DFT results

r2SCAN with HSE06 band edges predicts that the phosphorus self-interstitial in chalcopyrite BeSnP2 has a (+/−) transition level above the valence band of 1.20 eV and a (+/−) transition level below the conduction band of 0.44 eV.
HSE06 gives N on O's site in Nb2O2(Se2O5)(SeO3)2 [Pc] (site 2a at 0.18 0.01 0.05) a (3+/2+) triple donor level above the valence band of 0.74 eV and a (3+/2+) triple donor level below the conduction band of 2.98 eV.
r2SCAN with HSE06 band edges gives Na on Sr's site in Sr(OH)2 [Pnma] (remark: further charges may be stable) a (0/−) acceptor level above the valence band of 1.76 eV and a (0/−) acceptor level below the conduction band of 4.16 eV.
HSE06 gives the niobium vacancy in barium indium niobate (Ba2InNbO6) [Fm-3m, No. 225] (remark: further charges may be stable) a (3+/2+) triple donor level above the valence band of 1.01 eV, a (3+/2+) triple donor level below the conduction band of 4.11 eV, a (2+/−) transition level above the valence band of 1.65 eV, a (2+/−) transition level below the conduction band of 3.47 eV, a (−/5−) transition level above the valence band of 2.12 eV and a (−/5−) transition level below the conduction band of 3.00 eV.
DD-RSH-CAM predicts that substitutional indium on the zinc site in ZnAu2F8 [P21/c, No. 14] has a (+/0) donor level above the valence band of 4.26 eV, a (+/0) donor level below the conduction band of 2.86 eV, a (0/−) acceptor level above the valence band of 6.53 eV and a (0/−) acceptor level below the conduction band of 0.59 eV.
DD-RSH-CAM predicts that C on As's site in BeZnSn2As4 [I-4] has a (0/−) acceptor level above the valence band of 0.03 eV and a (0/−) acceptor level below the conduction band of 1.19 eV.
r2SCAN with HSE06 band edges gives substitutional lanthanum on the calcium site in Ca2BiVO6 [Cmc21, No. 36] a (+/0) donor level above the valence band of 3.11 eV and a (+/0) donor level below the conduction band of 1.09 eV.
r2SCAN+rVV10 with HSE06 band edges predicts that substitutional lanthanum on the barium site in rocksalt barium sulphide has a (+/0) donor level above the valence band of 3.08 eV and a (+/0) donor level below the conduction band of 0.04 eV.